Calculated properties

Task: estimate the vdW-DF2 result for Sn4Ge5Si5 (R3m, #160) (+2% biaxial strain in the (0001) plane).
Answer: volume 29 Å³ per atom

Q: What does Meep, on r2SCAN with the gap of HSE06 give for KGaTe2 (C2/c) (gap: HSE06, wavelength: 248, period: 100, width: 30, height: 150)?
A: The wire-grid extinction ratio at 248 nm is 55.8 dB and the wire-grid transmittance at 248 nm is 41 %.

Q: What does r2SCAN+rVV10 with HSE06 band edges give for a copper-on-magnesium substitution in α-Mg3Bi2 (site 2d at 1/3 2/3 0.37, in the growth that favours it most)?
A: The formation energy with Fermi level in mid gap is 0.67 eV.

Q: What does r2SCAN give for Y3Zn2Ga (P4/mmm)?
A: The quadrupole coupling size (Ga) is 12.4 MHz and the highest NQR line (Ga) is 6.21 MHz.

Q: What does r2SCAN+U and HSE06 give for CoF3 (C2/c, #15)?
A: The highest polar longitudinal frequency is 690 cm-1.

Q: What does r2SCAN give for BaSr2CaNi (P4/mmm, #123)?
A: The colour CIELAB (L*) is 76, the colour CIELAB (a*) is 1, the colour CIELAB (b*) is -4 and the colour CIELAB (C*) is 4.

Task: estimate the r2SCAN + SOC result for electrons in ZnInAsTe (R3m, #160) (remark: The undoped crystal's own electrons and holes change the coefficient by 10 μV/K or more up to 10¹⁸ per cm³ at 900 K, and the second set's often at heavier doping and lower temperature too. Those values hang on the gap, and on giving electrons and holes the same relaxation time. r2SCAN usually makes a gap too narrow. HSE06 gives these bands a gap of 0.81 eV).
Answer: highest power factor over relaxation time (300 K) 0.86 ×10¹⁰ W/(m K² s), highest power factor over relaxation time (600 K) 2.4 ×10¹⁰ W/(m K² s) and highest power factor over relaxation time (900 K) 4.9 ×10¹⁰ W/(m K² s)

Q: What does r2SCAN+rVV10 give for the Ti8Se3(001)/AlP(110) interface (remark: this method failed a lab check: work of separation)?
A: The work of separation is 2.04 J/m².

Task: estimate the r2SCAN+U result for KMnCl3 (Pnma).
Answer: elastic constant (C11) 31.1 GPa, elastic constant (C12) 17.1 GPa, elastic constant (C13) 18.6 GPa, elastic constant (C22) 52.0 GPa, elastic constant (C23) 15.3 GPa and elastic constant (C33) 39.6 GPa

Task: estimate the r2SCAN result for K2AsHF6 (P1, #1).
Answer: electrons per atom (filled shells, K 3p) 6.0, band centre from the valence band top (filled shells, K 3p) -10.84 eV, electrons per atom (filled shells, As 4s) 1.6, band centre from the valence band top (filled shells, As 4s) -6.46 eV, electrons per atom (filled shells, As 4p) 1.3 and band centre from the valence band top (filled shells, As 4p) -4.31 eV

Task: estimate the r2SCAN result for NbFeIrPt (I-4m2, #119).
Answer: colour CIELAB (L*) 80, colour CIELAB (a*) -1, colour CIELAB (b*) 1 and colour CIELAB (C*) 2

Q: What does MACE-MPA-0 (machine-learned potential) give for CsLaCdCl6 (P312, #149)?
A: The lowest optical phonon at the zone centre (negative if imaginary) is 36.41 cm⁻¹.

Task: estimate the r2SCAN+U+rVV10 result for Tl2InVCl6 (P-1, #2).
Answer: distance to the next valence band of its spin 0.00 eV

Task: estimate the r2SCAN result for SrZnHf2N4 (Cmcm, #63).
Answer: field gradient Vzz (Sr) -3.88 ×10²¹ V/m², field gradient's asymmetry (Sr) 0.58, quadrupole coupling size (Sr) 28.6 MHz, highest NQR line (Sr) 4.63 MHz, field gradient Vzz (Zn) -3.05 ×10²¹ V/m² and field gradient's asymmetry (Zn) 0.65

Task: estimate the r2SCAN result for Rh2SnGe (P2_1/c, #14).
Answer: mean Bader basin volume (Rh) 17.7 Å³, mean Bader basin volume (Sn) 18.1 Å³ and mean Bader basin volume (Ge) 13.8 Å³

Q: What does rSCAN give for KInH2 (Cmcm, #63)?
A: The mean electron mass is 0.13 electron masses.

Task: estimate the PBEsol result for TiNb2N3 (P63mc) (remark: without LO-TO splitting).
Answer: top optical phonon 613 cm⁻¹

Task: estimate the r2SCAN result for EuGaTeO6 (P-31c).
Answer: effective density of valence states at 300 K 3e+20 per cm³, distance to the next valence band of its spin 0.00 eV and distance to the valence top of the other spin 0.34 eV

Q: What does r2SCAN+rVV10 with HSE06 band edges give for F on Se's site in InSbSe (Pm) (site 1b at 0.08 0.5 0.81)?
A: The zero phonon line (hole capture at charge -1) is 0.70 eV, the relaxation energy (hole capture at charge -1) is 0.36 eV, the mean phonon energy (hole capture at charge -1) is 14 meV, the lower bound on the Huang Rhys factor (hole capture at charge -1) is 25.5, the classical barrier to nonradiative capture (hole capture at charge -1) is 0.08 eV and the emission peak if radiative (hole capture at charge -1) is 0.35 eV.

Task: estimate the r2SCAN+rVV10 result for K2BiScSe4 (P2/m, #10).
Answer: mean Bader charge (K) 0.79 e, mean Bader charge (Bi) 1.20 e, mean Bader charge (Sc) 1.83 e and mean Bader charge (Se) -1.15 e

Q: What does r2SCAN give for SrAlSiN3 (P2_1, #4) (remark: without LO-TO splitting)?
A: The top optical phonon is 947 cm⁻¹.

Q: What does PBEsol give for Ni2CuAl3 (Cmmm)?
A: The elastic Debye temperature is 496.4 K.

Task: estimate the r2SCAN+rVV10 result for C12H16Cd5Cl2N28O2 (P-1, #2).
Answer: field gradient Vzz (O) -19.1 ×10²¹ V/m², field gradient's asymmetry (O) 0.82, quadrupole coupling size (O) 11.8 MHz, highest NQR line (O) 3.22 MHz, field gradient Vzz (Cl) -7.42 ×10²¹ V/m² and field gradient's asymmetry (Cl) 0.24

Task: estimate the r2SCAN result for Pd20Te7 (R-3).
Answer: rms displacement along one axis at 298 K (Pd) 0.121 Å and rms displacement along one axis at 298 K (Te) 0.098 Å